With DFT (r2SCAN), we obtain for monoclinic ordered Si0.5Ge0.25Sn0.25 (Cm) a unit-cell volume (16 atoms) of 400.2 Å³ and a volume per atom of 25.01 Å³. With DFT-PBEsol, we obtain for tetragonal InScLu (P4/nmm) a unit-cell volume (6 atoms) of 149.9 Å³.